Formula  Space group  Theory  Remark  Total spin moment [μB per formula unit]
Ti₂In₂N  R3̄m  r2SCAN+rVV10  -  0.00
RbNaMnH₆  F4̄3m  TASK  another spin order may be lower  3.00
MgCrP₂O₇  C2  r2SCAN+U  the magnetic order is undecided  0.00
CaMnAu2  Fm-3m  WC  another spin order may be lower  4.32
Y₂Ru₂Zn  Immm  DFT (r2SCAN)  -  0.56
La₂MnZnAs₂Se₂  P4̄m2  BLYP  not the ground state  0.00
rock-salt LuBi  Fm-3m  r2SCAN+rVV10  -  0.00
Sc₄C₃  I4̄3d  hybrid DFT (HSE06)  -  0.00